DFT results

barium aluminum nitride (Ba<sub>3</sub>Al<sub>2</sub>N<sub>4</sub>) [C2/c], at 600 kelvin / DFT (r2SCAN) / 50% quantile of the κ<sub>L</sub>-weighted phonon frequency distribution: 76 cm-1 / 90% quantile of the κ<sub>L</sub>-weighted phonon frequency distribution: 445 cm-1
hafnium nickel palladium arsenide (Hf<sub>3</sub>NiPd<sub>3</sub>As<sub>4</sub>) [Pm], at 600 kelvin / DFT (r2SCAN) / 50% quantile of the κ<sub>L</sub>-weighted phonon frequency distribution: 41 cm-1 / 90% quantile of the κ<sub>L</sub>-weighted phonon frequency distribution: 82 cm-1
InPSSe<sub>3</sub> [P1], at 300 kelvin / r²SCAN+rVV10 / 50% quantile of the κ<sub>L</sub>-weighted phonon frequency distribution: 31 cm-1 / 90% quantile of the κ<sub>L</sub>-weighted phonon frequency distribution: 56 cm-1
calcium hafnium oxide (Ca<sub>2</sub>Hf<sub>3</sub>O<sub>8</sub>) [C2/m], at 300 kelvin / DFT (r2SCAN) / 50% quantile of the κ<sub>L</sub>-weighted phonon frequency distribution: 53 cm-1 / 90% quantile of the κ<sub>L</sub>-weighted phonon frequency distribution: 158 cm-1
GeN<sub>2</sub>OSi [P2<sub>1</sub>], at 600 kelvin / DFT (r2SCAN) / 50% quantile of the κ<sub>L</sub>-weighted phonon frequency distribution: 77 cm-1 / 90% quantile of the κ<sub>L</sub>-weighted phonon frequency distribution: 174 cm-1
cobalt indium gallium oxide (CoInGaO<sub>4</sub>) [Imma], at 600 kelvin / r²SCAN+U / 50% quantile of the κ<sub>L</sub>-weighted phonon frequency distribution: 64 cm-1 / 90% quantile of the κ<sub>L</sub>-weighted phonon frequency distribution: 158 cm-1
lutetium ruthenium oxide (Lu<sub>6</sub>RuO<sub>12</sub>) [R-3], at 300 kelvin / DFT (r2SCAN) / 50% quantile of the κ<sub>L</sub>-weighted phonon frequency distribution: 44 cm-1 / 90% quantile of the κ<sub>L</sub>-weighted phonon frequency distribution: 153 cm-1
ilmenite-type LiAsO3 [R-3], at 300 K / DFT (r2SCAN) / 50% quantile of the κ<sub>L</sub>-weighted phonon frequency distribution: 101 cm-1 / 90% quantile of the κ<sub>L</sub>-weighted phonon frequency distribution: 200 cm-1
Ba1 O7 V2 Zn1 [P21/c, #14], 300 K / DFT (r2SCAN) / 50% quantile of the κ<sub>L</sub>-weighted phonon frequency distribution: 54 cm-1 / 90% quantile of the κ<sub>L</sub>-weighted phonon frequency distribution: 419 cm-1
LaCuO3 [Ama2], at 600 K / DFT (r2SCAN) / 50% quantile of the κ<sub>L</sub>-weighted phonon frequency distribution: 56 cm-1 / 90% quantile of the κ<sub>L</sub>-weighted phonon frequency distribution: 159 cm-1
stibnite S<sub>3</sub>Sb<sub>2</sub> [Pnma], at 300 kelvin / r²SCAN+rVV10 / 50% quantile of the κ<sub>L</sub>-weighted phonon frequency distribution: 33 cm-1 / 90% quantile of the κ<sub>L</sub>-weighted phonon frequency distribution: 112 cm-1
silver bismuth oxide (AgBi<sub>2</sub>O<sub>4</sub>) [P4/ncc], at 600 kelvin / DFT (r2SCAN) / 50% quantile of the κ<sub>L</sub>-weighted phonon frequency distribution: 32 cm-1 / 90% quantile of the κ<sub>L</sub>-weighted phonon frequency distribution: 147 cm-1
Cu<sub>3</sub>SeTe<sub>3</sub>V [R3m], at 300 kelvin / DFT (r2SCAN) / 50% quantile of the κ<sub>L</sub>-weighted phonon frequency distribution: 35 cm-1 / 90% quantile of the κ<sub>L</sub>-weighted phonon frequency distribution: 65 cm-1
CuSnF6 [P-1], at 300 K / DFT (r2SCAN) / 50% quantile of the κ<sub>L</sub>-weighted phonon frequency distribution: 58 cm-1 / 90% quantile of the κ<sub>L</sub>-weighted phonon frequency distribution: 199 cm-1
magnesium manganese oxide (MgMn<sub>3</sub>O<sub>7</sub>) [R-3], at 300 kelvin / r²SCAN+U / 50% quantile of the κ<sub>L</sub>-weighted phonon frequency distribution: 89 cm-1 / 90% quantile of the κ<sub>L</sub>-weighted phonon frequency distribution: 170 cm-1
copper manganese oxide (CuMnO<sub>2</sub>) [C2/m], at 300 kelvin / r²SCAN+U / 50% quantile of the κ<sub>L</sub>-weighted phonon frequency distribution: 63 cm-1 / 90% quantile of the κ<sub>L</sub>-weighted phonon frequency distribution: 221 cm-1